Simulation summary

WNbSSe3 [C2/m] / r²SCAN+D3(BJ) / volume of the conventional unit cell (Z = 4) 495.7 Å³ / volume per atom 20.66 Å³
Fe-Co-Ga compound Fe$_5$Co$_6$Ga [Cmmm, No. 65] / PBEsol / volume of the conventional unit cell (Z = 2) 265.9 Å³
Sc-Hf-In compound ScHfIn [P4/nmm, No. 129] / PBEsol / volume of the conventional unit cell (6 atoms) 137.1 Å³
WMo2B2 [P4/mbm] / r2SCAN / volume of the conventional unit cell (Z = 2) 114.1 Å³
indium carbide (In$_3$C$_2$) [P2$_1$/m, No. 11] / r2SCAN / volume of the conventional unit cell 1582 Å³ / number of atoms in the cell 80 / volume per atom 19.77 Å³
Dy$_2$O$_2$Te [I4/mmm, No. 139] / PBE (remark: doubtful: the run may have ended in a false, metastable or unconverged electronic or spin state) / volume of the conventional unit cell (10 atoms) 198.2 Å³
ScZrPd2 [P4/mmm] / r2SCAN / volume of the conventional unit cell 73.12 Å³ / number of atoms in the cell 4 / volume per atom 18.28 Å³
Li2InCl3 [Immm] / PBEsol / volume of the conventional unit cell 258.7 Å³ / number of atoms in the cell 12
potassium antimonide (K$_3$Sb) [P6$_3$/m, No. 176] / PBE / volume of the conventional unit cell 421.3 Å³ / number of atoms in the cell 8
WCr3O12 [Pm] / rev-vdW-DF2 / volume of the conventional unit cell 192.0 Å³ / number of atoms in the cell 16
hafnium titanium oxide (HfTiO$_4$) [I$\bar{4}$m2, No. 119] / LDA / volume of the conventional unit cell (12 atoms) 147.7 Å³ / volume per atom 12.31 Å³
zirconium ruthenium silicide (ZrRu$_2$Si$_2$) [I4/mmm, No. 139] / PBEsol / volume of the conventional unit cell (10 atoms) 153.1 Å³
Au-Cd compound AuCd$_4$ [I4/mmm, No. 139] / PBEsol / volume of the conventional unit cell (Z = 2) 198.9 Å³
ThNi2B2C [Fmmm] / SevenNet-0 (machine-learned potential) / volume of the conventional unit cell (Z = 4) 278.3 Å³
sodium rhenium nitride (Na$_2$ReN$_3$) [Cmc2$_1$, No. 36] / r2SCAN / volume of the conventional unit cell 382.6 Å³ / number of atoms in the cell 24
gadolinium indium oxide (GdIn$_3$O$_6$) [Ia$\bar{3}$, No. 206] / r2SCAN / volume of the conventional unit cell 1104 Å³ / number of atoms in the cell 80
Zr-Cu-Zn compound ZrCu$_2$Zn [Fm$\bar{3}$m, No. 225] / LDA / volume of the conventional unit cell 217.6 Å³ / number of formula units Z 4
WSSe [P$\bar{6}$m2, No. 187] / PBE+D3(BJ) / volume of the conventional unit cell (Z = 2) 113.1 Å³
La-Hf-Al compound La$_{47}$HfAl$_{16}$ [I4/mmm, No. 139] / r2SCAN / volume of the conventional unit cell 3931 Å³ / number of formula units Z 2
Cu-Ta compound Cu$_3$Ta$_{13}$ [Amm2, No. 38] / PBEsol / volume of the conventional unit cell (Z = 2) 533.6 Å³ / volume per atom 16.68 Å³
La-Ag-Sn compound La$_2$Ag$_2$Sn$_3$ [Cmcm, No. 63] / r²SCAN+rVV10 / volume of the conventional unit cell (28 atoms) 727.2 Å³
potassium bismuth niobium oxide (KBiNb$_2$O$_6$) [I$\bar{4}$2m, No. 121] / vdW-DF-C09 / volume of the conventional unit cell 259.2 Å³ / number of atoms in the cell 20
Y2RuNiZn [Imm2] / r2SCAN / volume of the conventional unit cell 190.8 Å³ / number of formula units Z 2
C$_6$H$_8$N$_{10}$O$_{10}$ [P$\bar{1}$, No. 2] / rVV10 / volume of the conventional unit cell (34 atoms) 338.5 Å³
BaCuGe3 [I4mm] / optPBE-vdW / volume of the conventional unit cell 220.8 Å³ / number of atoms in the cell 10
Co-Au-In compound CoAu$_2$In$_2$ [P3m1, No. 156] / PBEsol / volume of the conventional unit cell (Z = 1) 92.94 Å³ / volume per atom 18.59 Å³
Tm-La-Mn-Ga compound TmLa$_2$Mn$_9$Ga$_6$ [P6/mmm, No. 191] / PBE / volume of the conventional unit cell 309.6 Å³ / number of formula units Z 1 / volume per atom 17.20 Å³
NaCO₃ [No. 14] / r2SCAN / volume of the conventional unit cell (Z = 4) 251.6 Å³
cesium sodium cobalt fluoride (Cs$_2$NaCoF$_6$) [Fm$\bar{3}$m, No. 225] / PET-OMat-S (machine-learned potential) / volume of the conventional unit cell 675.1 Å³ / number of formula units Z 4
Fe2O(PO4) [C2/c] / r²SCAN+U / volume of the conventional unit cell (Z = 4) 359.7 Å³
zinc indium gallium oxide (Zn$_3$InGaO$_6$) [R3m, No. 160] / GAM / volume of the conventional unit cell (hexagonal axes) 416.0 Å³ / number of formula units Z 3 / volume per atom 12.61 Å³
AlGa4NP4 [R3m] / PBEsol / volume of the conventional unit cell (hexagonal axes, 30 atoms) 543.7 Å³